DFT results

cubic zirconium in Fm3̄m
functional: MS2
cell volume V (4 atoms): 91.74 Å³
volume per atom: 22.93 Å³

monoclinic NH₄CrCl₃ in P2₁/c
functional: r2SCAN+rVV10
unit cell volume: 495.4 Å³
number of atoms in the cell: 36

triclinic AgAuN₄Te₂ in P1̄
functional: rVV10
unit-cell volume (Z = 1): 211.0 Å³

trigonal GeSiO₄ in P321
functional: revPBE+D3(BJ)
conventional cell volume: 197.5 Å³
number of atoms in the cell: 12

tetragonal Hf₂CN in P4/mmm
functional: DFT (PBEsol)
unit cell volume: 47.05 Å³
number of formula units Z: 1
volume per atom: 11.76 Å³

tetragonal VWO₄ in I4₁md
functional: r2SCAN+U
cell volume: 262.3 Å³
number of atoms in the cell: 24

hexagonal LuPt₂Al₃ in P6/mmm
functional: r2SCAN+SOC
cell volume V: 101.8 Å³
number of formula units Z: 1
volume per atom: 16.97 Å³

monoclinic Cs₂RbKF₄ in P2/m
functional: r2SCAN meta-GGA
unit cell volume: 190.0 Å³
number of formula units Z: 1

monoclinic cerium niobate in C2/c
functional: DFT (PBEsol)
unit cell volume (Z = 4): 310.0 Å³

Na2Li2BaP2 in R-3m
functional: PET-MAD-S 1.6 (machine-learned potential)
volume of the conventional unit cell (hexagonal axes): 467.4 Å³
number of atoms in the cell: 21

monoclinic Sc₆BiSbPS₃ in C2
functional: DFT (PBEsol)
cell volume (24 atoms): 476.6 Å³

cubic CaZr₃N₃H in Pm3̄m
functional: r2SCAN meta-GGA
cell volume (8 atoms): 100.2 Å³

In6TeS5 in Cm
functional: PBEsol+D3(BJ)
cell volume: 639.9 Å³
number of atoms in the cell: 24

BiBO3 in Cc
functional: r2SCAN meta-GGA
volume of the conventional unit cell (20 atoms): 257.2 Å³
volume per atom: 12.86 Å³

rhombohedral Pd₄GeSi₃ in R3
functional: SevenNet-l3i5 (machine-learned potential)
unit-cell volume (hexagonal axes): 354.2 Å³
number of formula units Z: 3

Cd2Al3GaSe8 in C2
functional: PET-MAD-S 1.6 (machine-learned potential)
unit cell volume: 729.4 Å³
number of formula units Z: 2
volume per atom: 26.05 Å³

Sc2CoPdGa4 in Amm2
functional: r2SCAN meta-GGA
cell volume V (Z = 2): 257.9 Å³

monoclinic TiNbMo₂ in P2/m
functional: r2SCAN meta-GGA
unit cell volume: 65.06 Å³
number of atoms in the cell: 4

Y3ScO in Pm-3m
functional: DFT-LDA
unit cell volume: 106.6 Å³
number of atoms in the cell: 5

PbSiGeSn in Pmm2
functional: DFT (PBEsol)
cell volume V (4 atoms): 115.9 Å³

cubic CaHfIrAl in F4̄3m
functional: PET-OMat-S (machine-learned potential)
unit cell volume: 291.2 Å³
number of formula units Z: 4

rhombohedral rhodium(III) oxide in R3̄c
functional: BEEF-vdW
unit cell volume (hexagonal axes, Z = 6): 332.1 Å³

cubic thallium astatide in Fm3̄m
functional: HSE06 hybrid DFT
unit cell volume: 374.8 Å³
number of atoms in the cell: 8

tetragonal strontium hexafluoroaurate in P4̄m2
functional: rev-vdW-DF2
unit cell volume (15 atoms): 255.6 Å³

rhombohedral AlInGa₂S₆ in R3
functional: DFT (PBEsol)
unit cell volume (hexagonal axes): 563.6 Å³
number of atoms in the cell: 30
volume per atom: 18.79 Å³

Mg5CdS2Se4 in P1
functional: DFT (PBEsol)
unit cell volume: 302.6 Å³
number of atoms in the cell: 12

Sr2CdBr6 in P-3
functional: r2SCAN+rVV10
unit cell volume (9 atoms): 257.7 Å³

tetragonal FeAlSi in I4mm
functional: r2SCAN meta-GGA
conventional cell volume: 72.42 Å³
number of formula units Z: 2
volume per atom: 12.07 Å³

K2InF5 in P4/mmm
functional: DFT-LDA
volume of the conventional unit cell: 140.9 Å³
number of atoms in the cell: 8

tetragonal Sr₂CaAl₃ in P4/mmm
functional: DFT (PBEsol)
cell volume V: 166.6 Å³
number of atoms in the cell: 6
volume per atom: 27.77 Å³

CdSiF6 in R-3
functional: r2SCAN meta-GGA
volume of the conventional unit cell (hexagonal axes, 24 atoms): 294.2 Å³
volume per atom: 12.26 Å³

cubic Cs₂RbVCl₆ in Fm3̄m
functional: r2SCAN+U+rVV10
volume of the conventional unit cell (Z = 4): 1272 Å³